Simulation summary

NiSb2/6H-SiC (0001) interface by r2SCAN => areal energy density of the interface 1.78 J/m²
MnNiPdAu [I-4m2] by r2SCAN => magnetization M 0.00 μ_B/atom
InGa3Al6As6Sb4 [C2] by r2SCAN => volume 25.9 Å3/atom
Ti2NiAl [I4/mmm] by r2SCAN => DOS at the Fermi level 0.73 per eV per atom